Simulation summary

r²SCAN+rVV10 run on Y3AsTe2 (space group P-3m1) finished: G-modulus = 40.1 GPa, tensile modulus = 101 GPa, Poisson ratio (ν) = 0.26, density = 6.03 g cm⁻³, B = 71.5 GPa, universal anisotropy index (5G_V/GR + KV/KR − 6) = 1.7